r²SCAN+U gives copper germanate (CuGeO₃) in P1̄, no. 2 a mean Bader basin volume (Cu) of 9.5 Å³, a mean Bader basin volume (Ge) of 7.8 Å³ and a mean Bader basin volume (O) of 13.1 Å³.